Task: estimate the r2SCAN+rVV10 with HSE06 band edges result for an O dopant on a Se site in alpha-tin selenide (Pnma) (in the growth that favours it most).
Answer: charge-state 0 formation energy (E_F at the VB maximum) 0.86 eV

Task: estimate the r2SCAN with HSE06 band edges result for a La dopant on a Ca site in monoclinic Ca2HfZrO6 (P21/c) (in the growth that favours it most) (remark: further charges may be stable).
Answer: charge-state +1 formation energy (E_F at the VB maximum) -4.57 eV and charge-state -1 formation energy (E_F at the VB maximum) 6.75 eV

Q: What does r2SCAN with HSE06 band edges give for a F dopant on an O site in trigonal barium metatantalate (P-31m) (in the growth that favours it most)?
A: The charge-state +1 formation energy (E_F at the VB maximum) is -3.46 eV, the charge-state 0 formation energy (E_F at the VB maximum) is 1.25 eV and the charge-state -1 formation energy (E_F at the VB maximum) is 6.00 eV.

Q: What does r2SCAN+rVV10 with HSE06 band edges give for a F dopant on a Se site in trigonal Ra2SrSe3 (P-3m1) (site 2d at 1/3 2/3 0.85, in the growth that favours it most)?
A: The charge-state +1 formation energy (E_F at the VB maximum) is -1.74 eV and the charge-state 0 formation energy (E_F at the VB maximum) is 1.17 eV.

Q: What does r2SCAN with HSE06 band edges give for a native O interstitial in pyrochlore yttrium pyrogermanate (in the growth that favours it most)?
A: The charge-state +2 formation energy (E_F at the VB maximum) is 2.24 eV, the charge-state +1 formation energy (E_F at the VB maximum) is 2.79 eV, the charge-state 0 formation energy (E_F at the VB maximum) is 3.73 eV, the charge-state -1 formation energy (E_F at the VB maximum) is 6.50 eV and the charge-state -2 formation energy (E_F at the VB maximum) is 10.10 eV.

Task: estimate the r2SCAN with HSE06 band edges result for a Si dopant on a N site in 3R β-copper(I) thiocyanate (in equilibrium with the phases into which the crystal would decompose).
Answer: charge-state +2 formation energy (E_F at the VB maximum) 5.86 eV, charge-state +1 formation energy (E_F at the VB maximum) 5.62 eV, charge-state 0 formation energy (E_F at the VB maximum) 6.12 eV and charge-state -1 formation energy (E_F at the VB maximum) 7.53 eV